Calculated properties

- ZrBeN2 (P3m1): r²SCAN density 5.00 g/cm³, energy above competing phases 186 meV/atom, cohesive energy 6.13 eV/atom
- MoO3·H2O (Cm): r2SCAN+rVV10 density 3.59 g/cm³, energy above competing phases 28 meV/atom, cohesive energy 4.78 eV/atom; vs observed: H2MoO4 (phase not stated): density = 3.112 g/cm³
- Ru3BaC (Pm-3m): r²SCAN density 9.71 g/cm³, cohesive energy 5.09 eV/atom, states at Fermi level 0.98 per eV per atom
- LiRh2AgBi2 (P-3m1): GGA-PBE density 10.83 g/cm³, energy above competing phases 77 meV/atom, cohesive energy 3.58 eV/atom, states at Fermi level 0.52 per eV per atom